First-principles data

Within PET-OMat-S+D3(BJ) (machine-learned potential), 2H-SnS2 (P-3m1) is found to have a unit-cell volume of 67.82 Å³ and a number of atoms in the cell of 3.
TiTaCu4 (Immm) was studied in PET-OMat-S (machine-learned potential), where its conventional cell volume equals 162.3 Å³ and its number of atoms in the cell equals 12.
cubic SrMg₄Sc (F4̄3m) was studied in DFT (r2SCAN), where its unit cell volume equals 647.0 Å³ and its number of formula units Z equals 4.
Within MS-PBEl, tetragonal Ti₂V₂N (P4/mmm) is found to have a unit-cell volume (5 atoms) of 66.44 Å³ and a volume per atom of 13.29 Å³.
Within SevenNet-l3i5 (machine-learned potential), rhombohedral NbBi₆O₁₂ (R3̄) is found to have a cell volume (hexagonal axes) of 888.5 Å³, a number of formula units Z of 3 and a volume per atom of 15.59 Å³.
orthorhombic Na₃AlGeSe (Ima2) was studied in DFT-PBEsol, where its cell volume (Z = 4) equals 593.9 Å³.
triclinic Ag₂AlGaS₂Te₂ (P1) was studied in hybrid DFT (HSE06), where its cell volume V equals 206.5 Å³ and its number of atoms in the cell equals 8.
monoclinic NaAsS₂ (P2₁/c) was studied in hybrid DFT (HSE06), where its unit cell volume (16 atoms) equals 388.6 Å³ and its volume per atom equals 24.29 Å³.